* Heusler VNi2Ga: HSE unit cell volume 189.1 Å³, number of formula units Z 4